crystal & symmetry & case & functional & result \\
\hline
Ca$_{5}$Hg$_{3}$O$_{4}$Br$_{8}$ & Pm, #6 & - & r2SCAN+rVV10 & change of the mean refractive index with pressure 21.81 10⁻³ per GPa; largest stress-optic coefficient 28.6 per TPa; largest acousto-optic figure of merit for longitudinal sound 27.21 10⁻¹⁵ s³/kg; largest Brillouin figure n⁷p²/ρv 598.9 10⁻⁹ m² s/kg \\
chernovite-(Y) (yttrium arsenate) & - & - & DFT-PBE & calculated band gap 3.68 eV \\
LaCo$_{2}$B$_{2}$C & I4/mmm, #139 & nonmagnetic calculation & DFT-r2SCAN & density 7.01 g/cm³; cohesive energy 5.84 eV/atom; states at Fermi level 0.71 per eV per atom \\
Tl$_{2}$HgBr$_{4}$ & P4/mmm, #123 & - & DFT-r2SCAN & energy of formation -0.79 eV per atom \\